Calculated properties

compound	space group	theory	remark	magnetization M [Bohr magnetons per atom]
Pt2CuAl4	R-3m	PBEsol	-	0.00
VCuSi	C2/c	r2SCAN	the magnetic order is undecided	0.06